r2SCAN+rVV10 run on a-IZO (In:Zn = 54:46) (remark: a learned potential made the glass) finished: specific mass = 6.41 g/cc
WC+SOC run on rock-salt SnP (space group Fm-3m) finished: density of states within about 0.2 eV of the Fermi energy = 0.320 states/eV per atom, average Fermi velocity = 13.93 10⁵ m/s
DFT (r2SCAN) run on Ba5 N5 P1 (space group C2/m, #12) finished: root-mean-square displacement of Ba along one axis at 298 K = 0.104 angstrom, root-mean-square displacement of P along one axis at 298 K = 0.089 angstrom, root-mean-square displacement of N along one axis at 298 K = 0.111 angstrom
r2SCAN+rVV10 with HSE06 band edges run on W (100)–monolayer HfSe2 interface (remark: this method failed a lab check: a barrier's change between two contacts, against spectra) finished: φ_Bn = 0.224 eV, φ_Bp = 0.913 eV
hybrid DFT (HSE06) run on ordered Cd0.75Zn0.25Se (space group P-43m, #215), neutral vacant Se site, Se-rich growth conditions finished: formation energy E_f = 2.96 eV
DFT (r2SCAN) run on SrFeNiP2 (space group I-4m2) finished: shear modulus μ = 45.7 GPa, Young's modulus = 115 GPa, negative ratio of transverse to axial strain = 0.26, volumetric mass density = 5.11 g/cc, B = 77.0 GPa, universal anisotropy index A^U = 0.66
hybrid DFT (HSE06) run on Ba1 Fe1 O4 Sr1 (space group Cmcm, #63) finished: maximum absolute local magnetic moment on Fe (atomic-sphere integration) = 3.52 μ_B
DFT (PBEsol) run on CaPtLi2 (space group P4/mmm), on the lattice of CaPtAu2 finished: frequency of the lowest Γ-point optical mode (negative values denote imaginary frequencies) = 54.13 cm⁻¹
r2SCAN+rVV10 run on Ga1 N1 Sr2 (space group Pnma, #62) finished: Sr 4d partial density of states at the Fermi level per eV per Sr atom = 0.31, Ga 4s partial density of states at the Fermi level per eV per Ga atom = 0.009, Ga 4p partial density of states at the Fermi level per eV per Ga atom = 0.57, N 2p partial density of states at the Fermi level per eV per N atom = 0.15
r2SCAN+rVV10 run on (C4H4N2)(C6H2O4Cl2) (space group P-1, #2) finished: electron effective mass along a direction 5° from [100] = 3.4 m_e, electron effective mass along a direction 23° from [01−1] = 13 m_e, electron effective mass along a direction 14° from [1−1−1] = 21 m_e
r2SCAN+rVV10, for the best-conducting or the mean polarisation run on Hg1 Sb2 (space group I4_122, #98) (remark: above a zero of ε1 at 0.22 eV that is too damped to count) finished: lowest plasmon energy (best-conducting or mean polarization) = 13.30 eV
DFT (r2SCAN) run on TiPdAg (space group P4/nmm) finished: real part of the dielectric constant at a wavelength of 633 nm = -6.2, imaginary part of the dielectric function at 633 nm = 26
r2SCAN + SOC run on Bi3SbTe6 (space group R-3m), electrons (remark: The undoped crystal's own electrons and holes change the coefficient by 10 μV/K or more up to 10¹⁹ per cm³ at 300 K, up to 10¹⁹ at 600 K and up to 10²⁰ at 900 K, and the second set's often at heavier doping and lower temperature too. Those values, of which some even have their sign reversed, hang on the gap, and on giving electrons and holes the same relaxation time. r2SCAN usually makes a gap too narrow. HSE06 gives these bands a gap of 0.12 eV) finished: Seebeck coefficient α for a doping density of 1e+18/cm³ at 900 K = 8 uV/K, Seebeck coefficient α for a doping density of 1e+19/cm³ at 900 K = -9 uV/K, Seebeck coefficient α for a doping density of 1e+20/cm³ at 900 K = -98 uV/K, Seebeck coefficient α for a doping density of 1e+21/cm³ at 900 K = -77 uV/K
DFT (PBEsol) run on Mo1 O8 V2 (space group Cmm2, #35), under uniaxial strain of -2.25% in the [010] direction, other dimensions fixed finished: frequency of the lowest Γ-point optical mode (negative values denote imaginary frequencies) = -164.8 cm⁻¹
r2SCAN+U+rVV10 run on B1 Cu1 F5 (space group P2_12_12_1, #19) finished: E_f = -2.56 eV per atom
hybrid DFT (HSE06) run on F6 Os1 Rb1 Tl1 (space group P312, #149) finished: calculated energy gap = 2.24 eV
r2SCAN + SOC run on Pd1 Se2 Tl2 (space group Pbam, #55) (remark: The undoped crystal's own electrons and holes change the coefficient by 10 μV/K or more up to 10²⁰ per cm³ at 300 K, up to 10²⁰ at 600 K and up to 10²¹ at 900 K, and the second set's often at heavier doping and lower temperature too. Those values, of which some even have their sign reversed, hang on the overlap, and on giving electrons and holes the same relaxation time. r2SCAN can close a real gap. HSE06 gives these bands a gap of 0.11 eV) finished: S_a (undoped, 300 K) = -110 uV/K, S_a (undoped, 600 K) = -136 uV/K, S_a (undoped, 900 K) = -104 uV/K, thermopower S (undoped, b direction, 300 K) = 8 uV/K, thermopower S (undoped, b direction, 600 K) = 12 uV/K, thermopower S (undoped, b direction, 900 K) = 17 uV/K
DFT (PBEsol) run on Cu1 Li1 Pt2 (space group Fm-3m, #225), with the lattice vectors of Pt2CuZn finished: calculated energy gap = 0.00 eV
r2SCAN + SOC run on Sb2TeSe2 (space group Pnma) finished: spin splitting of the valence band = 0.00 meV, VB spin-splitting coefficient α = 0.00 eV Å, CB spin splitting = 0.00 meV, linear spin-splitting coefficient of the conduction band = 0.00 eV Å
DFT (r2SCAN) run on Cs1 H4 Rh1 (space group C2/c, #15) finished: V_zz(Cs) = 8.08 ×10²¹ V/m², EFG asymmetry (Cs) = 0.97, abs(C_Q) for Cs = 0.670 MHz, highest ν_NQR(Cs) = 0.129 MHz, V_zz(Rh) = -8.83 ×10²¹ V/m², EFG asymmetry (Rh) = 0.28
SCAN0 run on Ca1 Mg1 Rb2 Sb2 (space group P-4m2, #115), under uniaxial strain of +1% in the [001] direction finished: volume = 37.1 A^3/atom
r2SCAN shifted to the HSE06 gap run on CaLaGaO4 (space group Pnma) finished: static index of refraction (electronic only) = 1.82, electronic part of the relative permittivity (ε_el) = 3.30, refractive index at 589 nm = 1.85, birefringence Δn at long wavelengths = 0.007, birefringence at a wavelength of 589 nm = 0.009, Abbe's number = 43
r2SCAN shifted to the HSE06 gap run on Cu1 F4 Li1 (space group P2_1/c, #14) finished: static index of refraction (electronic only) = 1.82, electronic part of the relative permittivity (ε_el) = 3.33, refractive index at 589 nm = 1.95, birefringence Δn at long wavelengths = 0.239, birefringence at a wavelength of 589 nm = 0.353, Abbe's number = 7.2
DFT (PBEsol) run on ZrTiMn2Co2 (space group Imm2), 1 + 1 superlattice finished: volume = 12.8 A^3/atom